DFT results

Compound	Symmetry	Theory	Result
Li3VO4	C2/m	MACE-MPA-0+D3(BJ) (machine-learned potential)	cell volume (Z = 2) 136.2 Å³; volume per atom 8.511 Å³
CBrN	P4/nmm	PET-OMAD-S+D3(BJ) (machine-learned potential)	cell volume (6 atoms) 127.7 Å³
Mg15CdC8	F-43m	r2SCANh	cell volume 1284 Å³; number of atoms in the cell 96
Ga2B2P3Sb	R3m	r2SCAN0	cell volume (hexagonal axes, 24 atoms) 414.7 Å³
Zr2Mn2In	Cmmm	r²SCAN	cell volume 196.8 Å³; number of formula units Z 2
Ba2CaS3	P-3m1	r²SCAN	cell volume (Z = 1) 177.6 Å³
Ba2InSbSe5	Cmc21	PBE0	cell volume (36 atoms) 1095 Å³; volume per atom 30.43 Å³
CaMn2Bi2	P-3m1	r²SCAN	cell volume (5 atoms) 140.9 Å³; volume per atom 28.18 Å³